DFT results

r²SCAN+rVV10 gives the Sb (01-12)–1L SnO interface a unrelaxed work of separation of 0.299 J/m², a spacing of 3.54 Å, a work function of the contact of 4.25 eV and a change of vacuum level on adding the sheet of -0.191 eV.

r²SCAN+rVV10 gives the Ti (10-10)–1L Bi2Te3 interface (remark: the sheet didn't stay whole) a unrelaxed work of separation of 4.45 J/m², a spacing of 1.56 Å, a work function of the contact of 3.96 eV and a change of vacuum level on adding the sheet of 0.641 eV.

r²SCAN+rVV10 predicts that monolayer ZrS2 on NiSi2(110) has a unrelaxed work of separation of 0.409 J/m², a spacing of 3.047 Å, a work function of the contact of 4.788 eV and a change of vacuum level on adding the sheet of 0.562 eV.

r²SCAN+rVV10 predicts that the Al (111)–1L BiOI interface has a unrelaxed work of separation of 0.295 J/m², a spacing of 3.58 Å, a work function of the contact of 4.12 eV and a change of vacuum level on adding the sheet of 0.262 eV.

r²SCAN+rVV10 gives monolayer ZrS3 on Ir(111) (remark: the sheet didn't stay whole) a unrelaxed work of separation of 2.279 J/m², a spacing of 2.237 Å, a work function of the contact of 5.628 eV and a change of vacuum level on adding the sheet of -0.685 eV.

r²SCAN+rVV10 predicts that the PdTe2–1L BiOCl interface has a unrelaxed work of separation of 0.219 J/m², a spacing of 3.38 Å, a work function of the contact of 4.79 eV and a change of vacuum level on adding the sheet of -0.0353 eV.

r²SCAN+rVV10 predicts that monolayer ZrSe2 on NiSi2(111) has a unrelaxed work of separation of 0.709 J/m², a spacing of 2.546 Å and a work function of the contact of 4.737 eV.

r²SCAN+rVV10 gives the IrTe2–1L HfS2 interface a unrelaxed work of separation of 0.275 J/m², a spacing of 3.34 Å and a work function of the contact of 5.13 eV.